Simulation summary

DFT-HSE06 predicts that BiScCl6 [R-3] has a cell volume (hexagonal axes) of 656.6 Å³ and a number of formula units Z of 3. r2SCAN+rVV10 gives Pt3HfSi4 [Pm, No. 6] a cell volume (8 atoms) of 127.5 Å³. DFT-PBEsol predicts that NiPd [R-3m, No. 166] has a cell volume (hexagonal axes, 6 atoms) of 76.50 Å³ and a volume per atom of 12.75 Å³. r2SCAN+rVV10 gives MgCu2SiTe4 [I-42m, No. 121] a cell volume of 438.7 Å³ and a number of atoms in the cell of 16. DFT-HSE06 gives GaBa3O4F [I4/mcm, No. 140] a cell volume of 612.7 Å³ and a number of formula units Z of 4. PBE+D3(BJ) predicts that SrBi2O4 [C2/m] has a cell volume (28 atoms) of 505.0 Å³. DFT-PBEsol predicts that Hf2K2BrCl5 [Amm2, No. 38] has a cell volume of 520.3 Å³, a number of formula units Z of 2 and a volume per atom of 26.01 Å³. DFT-HSE06 gives ordered In0.625Ga0.375As [R3m, No. 160] a cell volume (hexagonal axes) of 1267 Å³, a number of atoms in the cell of 48 and a volume per atom of 26.40 Å³. DFT-r2SCAN gives Ga2AgAsSe2 [F222, No. 22] a cell volume of 583.5 Å³, a number of atoms in the cell of 24 and a volume per atom of 24.31 Å³. DFT-PBEsol predicts that TiPbSr2O6 [I4/m, No. 87] has a cell volume of 262.5 Å³ and a number of atoms in the cell of 20. DFT-r2SCAN gives SnIn [P-6m2, No. 187] a cell volume (2 atoms) of 53.41 Å³. DFT-r2SCAN gives Y3In3Al2 [Cmcm] a cell volume of 783.7 Å³ and a number of atoms in the cell of 32. DFT (LDA) gives Ga4ISe2S [Cm, No. 8] (remark: doubtful: it relaxed to a cell whose proportions differ from the given one's by over 8%) a cell volume of 381.3 Å³ and a number of formula units Z of 2. DFT-r2SCAN predicts that Gd2ReO5 [P4/n] has a cell volume of 420.2 Å³ and a number of atoms in the cell of 32. DFT-PBEsol predicts that CsCl-type RuZr has a cell volume of 33.75 Å³ and a number of atoms in the cell of 2. r2SCAN+rVV10 predicts that Sr2P [R-3m, No. 166] has a cell volume (hexagonal axes) of 379.4 Å³ and a number of atoms in the cell of 9. DFT-r2SCAN gives zinc-blende CdSe [F-43m, No. 216] a cell volume of 231.8 Å³ and a number of formula units Z of 4. DFT-PBE gives Mg3Tm [C2/m, No. 12] a cell volume (24 atoms) of 593.0 Å³. DFT-HSE06 gives CdSrSi [I-4m2, No. 119] a cell volume (Z = 4) of 322.5 Å³. DFT-PBEsol gives NiMnAu4Ge2S8 [Amm2, No. 38] a cell volume of 645.3 Å³ and a number of formula units Z of 2. PET-OMat-S (machine-learned potential) predicts that AlGa2Pd2 [P-3m1, No. 164] has a cell volume (Z = 1) of 83.33 Å³. DFT-PBE predicts that BaPbZr2O6 [Amm2] has a cell volume of 301.6 Å³, a number of formula units Z of 2 and a volume per atom of 15.08 Å³. vdW-DF3-opt2 predicts that NiBa2H4 [I4/mmm, No. 139] has a cell volume (Z = 2) of 233.3 Å³. DFT-r2SCAN gives LuKS2 [P6_3/mmc, No. 194] a cell volume of 197.7 Å³, a number of atoms in the cell of 8 and a volume per atom of 24.71 Å³.